First-principles data

- Li3MnCr2S6 in C2/m, No. 12: r2SCAN net moment 10.00 μB/formula unit
- Nb5FeSn2 in I4/mcm: PBE (remark: another spin order may be lower) net moment 1.53 μB/formula unit
- Pb2Ni(PO4)2 in P21/c, No. 14: r2SCAN+U net moment 0.00 μB/formula unit
- Cs5Au5HgBi4 in C2/m, No. 12: r2SCAN net moment 0.00 μB/formula unit
- VNb2S3Se3 in P3m1, No. 156: r2SCAN+D3(BJ) (remark: another spin order may be lower) net moment 1.17 μB/formula unit
- Co2VGa in Fm-3m, No. 225: HSE06 net moment 1.06 μB/formula unit
- MoGeBi in Pm, No. 6: r2SCAN+rVV10 net moment 0.00 μB/formula unit
- Y3CuH4 in P4/mmm, No. 123: MS2 net moment 0.00 μB/formula unit
- MgNi4S5 in I-4: r2SCAN+rVV10 net moment 0.00 μB/formula unit
- K2NiVSe4 in Fddd, No. 70: r2SCAN+rVV10 net moment 0.00 μB/formula unit
- Lu3Te4 in C2/m, No. 12: r2SCAN+D4 net moment 0.00 μB/formula unit
- KTiOF3 in Ama2, No. 40: r2SCANh net moment 0.00 μB/formula unit